## LaHgGa₂Al₄ (space group P4/mmm)
MACE-MPA-0 (machine-learned potential) results
remark: doubtful: it relaxed to a cell whose proportions differ from the given one's by over 8%
c44: 32.13 GPa
ν_H: 0.338
longitudinal acoustic velocity (polycrystalline average): 4.231 km/s
transverse acoustic velocity v_T in polycrystalline form: 2.094 km/s
θ_D from elastic constants: 255.9 K

## Ba2Fe2OSe2F2 (space group I4/mmm)
CHGNet 0.3.0 (machine-learned potential) results
c44: 19.83 GPa
ν_H: 0.348
longitudinal acoustic velocity (polycrystalline average): 3.655 km/s
transverse acoustic velocity v_T in polycrystalline form: 1.764 km/s
θ_D from elastic constants: 217.2 K

## Sn₆SSe₄Te (space group P3m1)
PET-OMat-S (machine-learned potential) results
c44: 13.02 GPa
ν_H: 0.336
longitudinal acoustic velocity (polycrystalline average): 2.870 km/s
transverse acoustic velocity v_T in polycrystalline form: 1.427 km/s
θ_D from elastic constants: 156.5 K

## ZrTiZn4 (space group F-43m)
PBEsol results
c44: 69.38 GPa
highest spin moment of any atom: 1.108 μB
ν_H: 0.262
longitudinal acoustic velocity (polycrystalline average): 5.374 km/s
transverse acoustic velocity v_T in polycrystalline form: 3.052 km/s
θ_D from elastic constants: 407.0 K

## BaPtTeS₆ (space group P312)
MACE-MPA-0 (machine-learned potential) results
c44: 10.17 GPa
ν_H: 0.394
longitudinal acoustic velocity (polycrystalline average): 3.376 km/s
transverse acoustic velocity v_T in polycrystalline form: 1.412 km/s
θ_D from elastic constants: 157.3 K